[DFT (r2SCAN)] monoclinic Nb2V2W3 in C2/m, No. 12: nearest neighbours (W–W) = 2.67 Å, nearest neighbours (V–W) = 2.68 Å, nearest neighbours (Nb–W) = 2.72 Å
[DFT (r2SCAN)] (LuxIn1−x)2Si2O7 (x = 0.65) in C2/m, No. 12, random solid solution: formation energy = -3.14 eV per atom
[DFT (r2SCAN)] LaNi3Sn2 in P-62m: electrons per atom (filled shells, La 5d) = 2.3, band centre from the Fermi level (filled shells, La 5d) = -2.65 eV, electrons per atom (filled shells, La 4f) = 0.2, band centre from the Fermi level (filled shells, La 4f) = -1.79 eV, electrons per atom (filled shells, Ni 3d) = 8.9, band centre from the Fermi level (filled shells, Ni 3d) = -1.77 eV
[PBE0] rhombohedral calcium silicofluoride (CaSiF6) in R-3, No. 148, -2% uniaxial strain along [0001]: calculated band gap = 10.58 eV
[DFT (r2SCAN)] Hf3N in R-3c: elastic constant (C11) = 270 GPa, elastic constant (C12) = 110 GPa, elastic constant (C13) = 101 GPa, elastic constant (C33) = 277 GPa, elastic constant (C44) = 97.5 GPa, elastic constant (C14) = -10.6 GPa
[DFT (r2SCAN)] orthorhombic thallium triborate (TlB3O5) in P2_12_12_1, No. 19: nearest neighbours (B–O) = 1.35 Å, nearest neighbours (Tl–O) = 2.67 Å
[r2SCAN+rVV10] tetragonal InSn2Se4 in I-42d, No. 122 (remark: without LO-TO splitting): highest zone-center phonon frequency = 205 cm⁻¹
[DFT (r2SCAN)] Ba2PdCuP2 in P-6m2: shear modulus = 36.3 GPa, Young's modulus = 92.4 GPa, Poisson ratio = 0.27, density = 5.86 g/cm³, hydrostatic bulk modulus = 67.7 GPa, universal anisotropy index = 0.07
[DFT (r2SCAN)] orthorhombic YZrNi10 in Pmmm, No. 47: resistivity times mean free path along worst axis = 15.2 ×10⁻¹⁶ Ω m², spin polarisation of current = 14 %
[HSE06 with spin–orbit coupling] SnSe3 in P21/m, holes: Seebeck coefficient at 600 K (doping 1e+18 per cm³) = 20 μV/K, Seebeck coefficient at 600 K (doping 1e+19 per cm³) = 21 μV/K, Seebeck coefficient at 600 K (doping 1e+20 per cm³) = 27 μV/K, Seebeck coefficient at 600 K (doping 1e+21 per cm³) = 28 μV/K
[r2SCAN+rVV10] Sr2PbSbO6 in P21/c: spin polarisation of the current, negative for the minority spin = 0.00 %, root-mean-square Fermi velocity = 3.83 10⁵ m/s, lowest plasma frequency of any direction = 2.02 eV, resistivity times mean free path = 38.8 10⁻¹⁶ Ω m², resistivity times mean free path, along the best axis = 31.6 10⁻¹⁶ Ω m², resistivity times mean free path, along the worst axis = 48.0 10⁻¹⁶ Ω m²
[DFT (r2SCAN)] phenacite-type germanium(IV) nitride: mean linear thermal expansion at 300 K = 1.7 ppm/K, mean linear thermal expansion from 300 to 1000 K = 3.1 ppm/K, fully quasi harmonic thermal expansion at 300 K = 1.7 ppm/K, mean Gruneisen parameter at 300 K = 0.44, thermal pressure at 300 K = 0.97 MPa/K, zero point swelling = 0.63 % of volume
[DFT (r2SCAN)] orthorhombic La2IrAgZn4 in Amm2, No. 38: reflectance (450 nm) = 53 %, reflectance (550 nm) = 56 %, reflectance (633 nm) = 58 %, reflectance (650 nm) = 58 %
[DFT (r2SCAN)] CdRhNpO6 in P-31c: nearest neighbours (Rh–O) = 2.00 Å, nearest neighbours (Np–O) = 2.07 Å, nearest neighbours (Cd–O) = 2.30 Å
[HSE06 with spin–orbit coupling] Si1−xGex (x = 0.96875)/AlAs1−xSbx (x = 0.125), pseudomorphic on GaAs(110): hole barrier from the first layer into the second = 0.942 eV, calculated first layer's gap = 0.720 eV, calculated second layer's gap = 1.599 eV
[r2SCAN+rVV10 with HSE06 band edges] MoSe2 monolayer supported on Sb(01-12) (remark: this method failed a lab check: a barrier's change between two contacts, against spectra): electron barrier = 0.533 eV, hole barrier = 1.272 eV
[r2SCAN+rVV10 with HSE06 band edges] orthorhombic zirconium trisulphide (ZrS3) in Cmcm, No. 63, Cl at the S position, site 4c at 0 0.72 0.25, in the growth that favours it most: formation energy with Fermi level in mid gap = 0.51 eV
[r2SCAN+rVV10] monoclinic MnSn2Te4 in C2/m, No. 12, at 300 K: lattice thermal conductivity (a) = 0.97 W/(m K), lattice thermal conductivity (b) = 1.3 W/(m K), lattice thermal conductivity (c) = 0.88 W/(m K)
[DFT (r2SCAN)] orthorhombic niobia (Nb2O5) in P2_12_12_1, No. 19, neutral missing Nb atom, site 4a at 0.08 0.05 0.24, Nb-rich: formation energy = 12.74 eV
[MS1] monoclinic Mg2Hg8SeS7Te2 in C2, No. 5 (remark: doubtful: it includes the strain energy of another functional's geometry): energy of mixing from MgHg4S4Te and MgHg4Se4Te in the I-4m2 structure = -6.349 meV/atom
[rev-vdW-DF2] trigonal Mo2V2STe7 in P3m1, No. 156: density of states within about 0.4 eV of the Fermi level = 0.478 states/eV per atom, spin polarisation near the Fermi level = -10.67 %, largest spin moment on one atom = 0.810 μB
[DFT (r2SCAN)] Ti5CN4 in R-3m: electrons per atom (filled shells, Ti 3d) = 2.5, band centre from the Fermi level (filled shells, Ti 3d) = -4.05 eV, electrons per atom (filled shells, C 2p) = 3.4, band centre from the Fermi level (filled shells, C 2p) = -3.81 eV, electrons per atom (filled shells, N 2p) = 4.2, band centre from the Fermi level (filled shells, N 2p) = -5.44 eV
[r2SCAN+rVV10] monoclinic Mg3O2(SeO3) in P2/c, No. 13: volume = 10.4 Å³ per atom
[r2SCAN and r2SCAN+rVV10] trigonal AgInP2Se6 in P-31c, No. 163: highest polar longitudinal frequency = 446 cm-1